At the LDA level, ZnGdAsO (space group P4/nmm) shows a theoretical bandgap of 0.53 eV.
According to HSE, PtSnNbTe6 (space group R3) ((0001) biaxial strain, ε = -1%) has a theoretical bandgap of 0.00 eV.